Computed values

* Nb14WMo (Cmmm): DFT (r2SCAN) ρλ along the worst axis 8.08 ×10⁻¹⁶ Ω m²
* trigonal RaFeTeO6 (P312): r2SCAN with spin–orbit coupling net spin magnetization 0.33 T
* brownmillerite-type Ca2FeGaO5: r2SCAN+U EFG Vzz (Ga) -7.29 ×10²¹ V/m², EFG asymmetry parameter η at the Ga site 0.34, Ga quadrupolar coupling constant CQ (absolute value) 30.2 MHz, position of the highest-frequency peak in the gallium NQR spectrum 15.4 MHz
* tetragonal La2Pd2Pb (P4/mbm): DFT (r2SCAN) bare conduction-electron plasma energy Ep 3.59 eV, minimum Drude plasma frequency over polarization directions 3.24 eV, lowest-energy plasmon 9.04 eV, total solar absorptance of an opaque surface 45 %, T_lum (film thickness 10 nm) 34 %, hyperbolic window width 0.00 eV
* omega-Fe (P6/mmm): DFT (r2SCAN) first-neighbor distance r(Fe–Fe) 2.40 Å
* tetragonal LaScRuSi2 (I-4m2): hybrid DFT (HSE06) theoretical energy gap 0.00 eV
* tetragonal Pd2CuZn (P4/mmm): DFT (r2SCAN) bare conduction-electron plasma energy Ep 5.34 eV, minimum Drude plasma frequency over polarization directions 5.25 eV, plasmonic FOM (−Re ε/Im ε) at 633 nm 0.45, total solar absorptance of an opaque surface 37 %, T_lum (film thickness 10 nm) 27 %, hyperbolic window width 0.00 eV
* tetragonal Na2TiWO6 (P4mm): DFT (r2SCAN) me* 0.50 m_0
* tetragonal AuGaS2 (I-42d), on the lattice of AgGaS2: BEEF-vdW softest optical mode frequency at q = 0 (negative if unstable) -52.48 cm-1
* rhombohedral ordered Mg0.5Zn0.5Se (R3m), vacancy on the Se sublattice, site 3a at 0 0 0.13: hybrid DFT (HSE06) (2+/0) CTL above the VBM 1.83 eV, (2+/0) CTL below the CBM 0.93 eV
* Fr2LiYI6 (Fm-3m): hybrid DFT (HSE06) theoretical direct band gap 4.00 eV, theoretical Eg^SOC 3.77 eV, theoretical minimum direct band gap with spin-orbit coupling 3.77 eV
* monoclinic La4CrOS6 (Cm): DFT (r2SCAN) formation energy from the elements -2.43 eV/atom